MACE-MPA-0+D3(BJ) (machine-learned potential) gives MgSiPSb in Cc a formation energy from the elements of -0.2 eV per atom.